| Crystal | Space group | Method | Theoretical energy gap [eV] |
|---|---|---|---|
| tetragonal PbCdSeTe | P-4m2, No. 115 | M06-SX | 1.3 |
| trigonal Ti<sub>3</sub>V<sub>3</sub>C<sub>4</sub> | P3m1, No. 156 | HSE03 | 0.0 |